Computed values

r²SCAN gives Pt2 Te1 (P6₃/mmc, hexagonal) a volume of the unit cell of 117.4 Å³ and a number of formula units Z of 2. PET-MAD-S 1.6 (machine-learned potential) predicts that Al3 As4 Ga1 (P-3m1, trigonal) has a volume of the unit cell of 148.1 Å³ and a number of atoms in the cell of 8. HSE predicts that Al3 Hf2 Ni1 (R-3m, rhombohedral) has a volume of the unit cell (hexagonal axes, 18 atoms) of 291.8 Å³. MACE-MPA-0 (machine-learned potential) predicts that La1 P1 Ru2 Si1 (Fmm2, orthorhombic) has a volume of the unit cell of 348.1 Å³ and a number of formula units Z of 4.